First-principles data

With r2SCAN+SOC, we obtain for ScCrC2 in P6_3/mmc an orbital moment per Cr atom (M ∥ a) of -0.009 μB and a chromium orbital moment m_orb for S ∥ c of -0.019 μB.
With r2SCAN+SOC, we obtain for Rb2Cu2CrS4 in P4_2/mcm a copper orbital moment m_orb for S ∥ c of 0.005 μB, a chromium orbital moment m_orb for S ∥ c of -0.037 μB, an orbital moment per Cu atom (M ∥ a) of 0.003 μB and an orbital moment per Cr atom (M ∥ a) of -0.024 μB.
With r2SCAN+SOC, we obtain for CrFeNi in I4mm an orbital moment per Ni atom (M ∥ a) of 0.014 μB.
Calculations on Nb2FePt9 in P4/mmm with r2SCAN+SOC yield a niobium orbital moment m_orb for S ∥ c of -0.002 μB and a Nb orbital moment for magnetization along the b axis of -0.001 μB.
Calculations on Ti2NbMo in F-43m with r2SCAN+SOC yield an orbital moment per Nb atom (M ∥ a) of 0.003 μB and an orbital moment per Mo atom (M ∥ a) of -0.004 μB.
Calculations on C16H20CuN4O6 in P-1 with r2SCAN+SOC yield a copper orbital moment m_orb for the [0.76 1 −0.32] spin direction of 0.019 μB and a copper orbital moment m_orb for the [1 −0.28 −0.47] spin direction of 0.023 μB.
Calculations on WFeRh2 in P4/mmm with r2SCAN+SOC yield an iron orbital moment m_orb for S ∥ c of 0.087 μB, a rhodium orbital moment m_orb for S ∥ c of -0.009 μB and an orbital moment per Rh atom (M ∥ a) of -0.009 μB.
Calculations on Y2Co2Ru in C2/c with r2SCAN+SOC yield an Y orbital moment for magnetization along the b axis of -0.003 μB and a Co orbital moment for magnetization along the b axis of 0.070 μB.